Crystal  Symmetry  Case  Theory  Remark  Result
SrAuZn  Imma  with the lattice vectors of SrRhZn  DFT (r2SCAN)  -  λ 0.505; electronic mean free path ℓ at 300 K 6.244 nm
Ru2Cu  I4/mmm  with the lattice vectors of Ru2Pt  DFT (r2SCAN)  doubtful  λ 0.428
Mo3W5  Pmm2  on the lattice of Nb3W5  DFT (PBEsol)  -  λ 0.309; electronic mean free path ℓ at 300 K 8.420 nm
TaNbB4  Pmmm  1/1 superlattice  DFT (PBEsol)  -  λ 0.762; electronic mean free path ℓ at 300 K 7.026 nm